Compound & Method & m$_e$* [m_0] \\
\hline
spodiosite-type Ca$_2$ClCrO$_4$ & r2SCAN+U & 3.60 \\